At the r2SCANh level, BaBiO2F (space group P4/nmm, no. 129) shows a unit cell volume of 188.7 Å³ and a number of atoms in the cell of 10. According to DFT-r2SCAN, HgCdZn2Ti9N8 (space group P3m1, no. 156) has a unit cell volume of 241.3 Å³ and a number of formula units Z of 1. At the optPBE-vdW level, CaMgIn2Al (space group I-4m2) shows a unit cell volume of 255.9 Å³ and a number of atoms in the cell of 10. According to DFT-PBEsol, cotunnite-type lead bromide (space group Pnma, no. 62) has a unit cell volume of 357.5 Å³ and a number of atoms in the cell of 12. According to r2SCAN+rVV10, PSe (space group C2/m, no. 12) has a unit cell volume of 200.4 Å³ and a number of formula units Z of 4. At the r2SCAN+rVV10 level, KAg2FeV2O8 (space group P-3m1) shows a unit cell volume (14 atoms) of 183.7 Å³. According to DFT-PBEsol, CaCd2P2 (space group P-3m1, no. 164) has a unit cell volume of 108.5 Å³ and a number of atoms in the cell of 5. According to GFN1-xTB (tight binding), W4S7Se (space group Pm, no. 6) has a unit cell volume of 207.2 Å³ and a number of formula units Z of 1. At the r2SCAN+rVV10 level, monoclinic MnSb2S4 shows a unit cell volume of 657.2 Å³ and a number of atoms in the cell of 28. At the r2SCAN+D3(BJ) level, Mg3SeTe2 (space group P3m1, no. 156) shows a unit cell volume of 367.3 Å³ and a number of atoms in the cell of 12. According to DFT-r2SCAN, SrRuSn3 (space group I4mm, no. 107) has a unit cell volume of 259.2 Å³ and a number of formula units Z of 2. According to r2SCAN+rVV10, C16H11ClO2 (space group P-1, no. 2) has a unit cell volume (60 atoms) of 585.0 Å³. At the DFT (LDA) level, VNiSi (space group F-43m, no. 216) shows a unit cell volume (Z = 4) of 155.5 Å³. At the DFT-HSE06 level, CsNaTa2O6 (space group Fm-3m, no. 225) shows a unit cell volume of 522.0 Å³ and a number of atoms in the cell of 40. At the r2SCAN+U level, Ar2LaMoF6 (space group Fm-3m) shows a unit cell volume of 695.6 Å³, a number of atoms in the cell of 40 and a volume per atom of 17.39 Å³. At the DFT-r2SCAN level, Ba3AlPO7 (space group P63mc) shows a unit cell volume (24 atoms) of 423.3 Å³ and a volume per atom of 17.64 Å³.